Calculated properties

formula; symmetry; method; result
RuPSe; P2_1/c; DFT-r2SCAN; "elastic constant (C44) 102 GPa; elastic constant (C55) 93.3 GPa; elastic constant (C66) 111 GPa; elastic constant (C15) 14.0 GPa; elastic constant (C25) -14.0 GPa; elastic constant (C35) -30.4 GPa"
GdAlH6; R-3m; DFT-r2SCAN; bulk modulus 76 GPa